First-principles data

SnO (tin(II) oxide) (space group Pca2$_1$) / r2SCAN+rVV10 and r2SCAN / elastic tensor component C$_{11}$ 55.6 GPa / elastic tensor component C$_{12}$ 4.9 GPa / elastic tensor component C$_{13}$ 2.4 GPa / elastic tensor component C$_{22}$ 31.9 GPa / elastic tensor component C$_{23}$ 14.4 GPa / elastic tensor component C$_{33}$ 49.9 GPa
Mg2PdCu2 (space group R-3m) / r2SCAN meta-GGA / elastic tensor component C$_{11}$ 169 GPa / elastic tensor component C$_{12}$ 69.3 GPa / elastic tensor component C$_{13}$ 49.0 GPa / elastic tensor component C$_{33}$ 162 GPa / elastic tensor component C$_{44}$ 34.1 GPa / elastic tensor component C$_{14}$ -27.5 GPa
AgMg$_4$Y (space group Pmma) / r2SCAN meta-GGA / elastic tensor component C$_{11}$ 66.7 GPa / elastic tensor component C$_{12}$ 49.6 GPa / elastic tensor component C$_{13}$ 30.9 GPa / elastic tensor component C$_{22}$ 52.3 GPa / elastic tensor component C$_{23}$ 44.6 GPa / elastic tensor component C$_{33}$ 77.9 GPa
Ir$_2$PtTi$_3$ (space group P4/mmm) / r2SCAN meta-GGA / elastic tensor component C$_{11}$ 390 GPa / elastic tensor component C$_{12}$ 112 GPa / elastic tensor component C$_{13}$ 171 GPa / elastic tensor component C$_{33}$ 351 GPa / elastic tensor component C$_{44}$ 95.6 GPa / elastic tensor component C$_{66}$ 64.5 GPa
Br$_8$Ca$_3$Rb$_2$ (space group C2/m) / r2SCAN+rVV10 / elastic tensor component C$_{44}$ 5.8 GPa / elastic tensor component C$_{55}$ 7.8 GPa / elastic tensor component C$_{66}$ 1.1 GPa / elastic tensor component C$_{15}$ -1.4 GPa / elastic tensor component C$_{25}$ 0.7 GPa / elastic tensor component C$_{35}$ 1.3 GPa
La$_4$Mg$_3$Ni$_2$ (space group P2/m) / r2SCAN meta-GGA / elastic tensor component C$_{44}$ 28.0 GPa / elastic tensor component C$_{55}$ 13.3 GPa / elastic tensor component C$_{66}$ 20.7 GPa / elastic tensor component C$_{15}$ 8.3 GPa / elastic tensor component C$_{25}$ -0.5 GPa / elastic tensor component C$_{35}$ 2.4 GPa
C10H8N2Se (space group P-1) / r2SCAN+rVV10 / elastic tensor component C$_{45}$ -1.6 GPa / elastic tensor component C$_{46}$ -0.6 GPa / elastic tensor component C$_{56}$ 0.4 GPa
Mn5FeCo6 (space group Cmmm) / r2SCAN meta-GGA / elastic tensor component C$_{11}$ 379 GPa / elastic tensor component C$_{12}$ 97.3 GPa / elastic tensor component C$_{13}$ 147 GPa / elastic tensor component C$_{22}$ 377 GPa / elastic tensor component C$_{23}$ 148 GPa / elastic tensor component C$_{33}$ 327 GPa
In$_3$Pt$_2$TiY$_2$ (space group Amm2) / r2SCAN meta-GGA / elastic tensor component C$_{44}$ 37.6 GPa / elastic tensor component C$_{55}$ 49.2 GPa / elastic tensor component C$_{66}$ 55.3 GPa
Ca$_3$La$_2$O$_{14}$Sb$_3$ (space group C2/m) / r2SCAN meta-GGA / elastic tensor component C$_{44}$ 75.8 GPa / elastic tensor component C$_{55}$ 73.5 GPa / elastic tensor component C$_{66}$ 78.1 GPa / elastic tensor component C$_{15}$ 4.5 GPa / elastic tensor component C$_{25}$ 9.0 GPa / elastic tensor component C$_{35}$ -6.9 GPa
Hg3AsO4 (space group P21/c) / r2SCAN meta-GGA / elastic tensor component C$_{46}$ 3.9 GPa
AsCuOY (space group P4/nmm) / r2SCAN meta-GGA / elastic tensor component C$_{11}$ 161 GPa / elastic tensor component C$_{12}$ 65.7 GPa / elastic tensor component C$_{13}$ 74.1 GPa / elastic tensor component C$_{33}$ 86.4 GPa / elastic tensor component C$_{44}$ 31.6 GPa / elastic tensor component C$_{66}$ 60.6 GPa
BO$_2$SeY (space group Cmc2$_1$) / r2SCAN meta-GGA / elastic tensor component C$_{11}$ 127 GPa / elastic tensor component C$_{12}$ 24.3 GPa / elastic tensor component C$_{13}$ 23.1 GPa / elastic tensor component C$_{22}$ 73.3 GPa / elastic tensor component C$_{23}$ 31.1 GPa / elastic tensor component C$_{33}$ 189 GPa
monoclinic KBiP2S7 (space group #14) / r2SCAN+rVV10 / elastic tensor component C$_{11}$ 40.3 GPa / elastic tensor component C$_{12}$ 16.4 GPa / elastic tensor component C$_{13}$ 17.5 GPa / elastic tensor component C$_{22}$ 36.7 GPa / elastic tensor component C$_{23}$ 14.2 GPa / elastic tensor component C$_{33}$ 55.8 GPa
KHC4O4Cl2 (space group P1) / r2SCAN meta-GGA / elastic tensor component C$_{44}$ 10.2 GPa / elastic tensor component C$_{55}$ 15.1 GPa / elastic tensor component C$_{66}$ 9.9 GPa / elastic tensor component C$_{14}$ 0.0 GPa / elastic tensor component C$_{15}$ -6.8 GPa / elastic tensor component C$_{16}$ 2.3 GPa
GeO$_4$Pd (space group C2/m) / r2SCAN+rVV10 / elastic tensor component C$_{11}$ 52.9 GPa / elastic tensor component C$_{12}$ 27.9 GPa / elastic tensor component C$_{13}$ 39.5 GPa / elastic tensor component C$_{22}$ 371 GPa / elastic tensor component C$_{23}$ 94.4 GPa / elastic tensor component C$_{33}$ 392 GPa
Zn2MnSe3 (space group Cc) / r2SCAN meta-GGA / elastic tensor component C$_{46}$ -8.3 GPa
Ba$_3$Mo$_4$O$_{16}$Sr (space group P1) / r2SCAN meta-GGA / elastic tensor component C$_{11}$ 103 GPa / elastic tensor component C$_{12}$ 47.7 GPa / elastic tensor component C$_{13}$ 55.3 GPa / elastic tensor component C$_{22}$ 93.5 GPa / elastic tensor component C$_{23}$ 43.7 GPa / elastic tensor component C$_{33}$ 103 GPa
CaF$_6$SnZn (space group P312) / r2SCAN meta-GGA / elastic tensor component C$_{11}$ 87.9 GPa / elastic tensor component C$_{12}$ 71.4 GPa / elastic tensor component C$_{13}$ 54.4 GPa / elastic tensor component C$_{33}$ 61.5 GPa / elastic tensor component C$_{44}$ 29.0 GPa / elastic tensor component C$_{15}$ -6.3 GPa
Ag2HgSiTe2Se2 (space group Fmm2) / r2SCAN+rVV10 / elastic tensor component C$_{11}$ 58.6 GPa / elastic tensor component C$_{12}$ 32.4 GPa / elastic tensor component C$_{13}$ 44.0 GPa / elastic tensor component C$_{22}$ 87.8 GPa / elastic tensor component C$_{23}$ 45.8 GPa / elastic tensor component C$_{33}$ 60.6 GPa
Ge$_2$SSc$_6$Te$_3$ (space group C2/m) / r2SCAN meta-GGA / elastic tensor component C$_{46}$ -6.7 GPa
B$_2$CrMn$_5$Nb$_2$ (space group P4/mbm) / r2SCAN meta-GGA / elastic tensor component C$_{11}$ 303 GPa / elastic tensor component C$_{12}$ 70.2 GPa / elastic tensor component C$_{13}$ 75.4 GPa / elastic tensor component C$_{33}$ 178 GPa / elastic tensor component C$_{44}$ 138 GPa / elastic tensor component C$_{66}$ 144 GPa
Al$_3$Ca$_2$ (space group Fdd2) / r2SCAN meta-GGA / elastic tensor component C$_{44}$ 29.7 GPa / elastic tensor component C$_{55}$ 31.9 GPa / elastic tensor component C$_{66}$ 50.7 GPa
La3Ga2 (space group C2/c) / r2SCAN meta-GGA / elastic tensor component C$_{44}$ 26.0 GPa / elastic tensor component C$_{55}$ 22.4 GPa / elastic tensor component C$_{66}$ 28.5 GPa / elastic tensor component C$_{15}$ -8.3 GPa / elastic tensor component C$_{25}$ 10.6 GPa / elastic tensor component C$_{35}$ 2.1 GPa